We ran DFT-r2SCAN on AlMo3Si5 (C2, #5) and found that its unit cell volume (Z = 2) is 244.3 Å³.

When Cd6S5Te (P3m1, #156) is calculated with revPBE, the unit cell volume is 342.8 Å³ and the number of formula units Z is 1.

When Al2Ni5Mg (I4/mmm, #139) is calculated with DFT-PBEsol, the unit-cell volume (16 atoms) is 187.1 Å³ and the volume per atom is 11.69 Å³.

We ran r²SCAN+rVV10 on bismuth sulfate (C2/c, #15) and found that its unit cell volume is 946.6 Å³, its number of atoms in the cell is 68 and its volume per atom is 13.92 Å³.

When Sn2AuPd3Sb6 (R-3, #148) is calculated with DFT-r2SCAN, the volume of the unit cell (hexagonal axes, Z = 3) is 854.3 Å³.

When niobium phosphide (Pnma, #62) is calculated with HISS, the unit cell volume is 118.2 Å³ and the number of atoms in the cell is 8.

When SiPCl (P3m1, #156) is calculated with r²SCAN+rVV10, the cell volume V is 67.62 Å³ and the number of atoms in the cell is 3.

We ran rev-vdW-DF2 on ordered Hf0.25Zr0.75O2 (Amm2, #38) and found that its cell volume (24 atoms) is 269.3 Å³.

When Cu4Fe (R-3m, #166) is calculated with MACE-MPA-0 (machine-learned potential), the volume of the conventional unit cell (hexagonal axes, Z = 3) is 180.5 Å³ and the volume per atom is 12.04 Å³.

When TlMn2AsSe (I4mm, #107) is calculated with r²SCAN+rVV10, the conventional cell volume (10 atoms) is 234.6 Å³ and the volume per atom is 23.46 Å³.

When Ta2ScLaO8 (Cm, #8) is calculated with MACE-MPA-0+D3(BJ) (machine-learned potential), the unit cell volume is 323.4 Å³ and the number of formula units Z is 2.

When Li3VTe3S (R3m) is calculated with DFT-PBEsol, the unit-cell volume (hexagonal axes, 24 atoms) is 732.6 Å³.

When TiReSTe3 (P3m1) is calculated with DFT (LDA), the volume of the unit cell (6 atoms) is 139.5 Å³.

When RuCoMo4Nb6 (I4/mmm, #139) is calculated with DFT-HSE06, the unit cell volume (Z = 2) is 386.6 Å³.

When MgScSe2I (I-4m2) is calculated with PET-MAD-S 1.6 (machine-learned potential), the cell volume V (Z = 2) is 295.7 Å³.

When triclinic copper tungstate is calculated with PBE+U, the unit cell volume is 143.8 Å³, the number of formula units Z is 2 and the volume per atom is 11.98 Å³.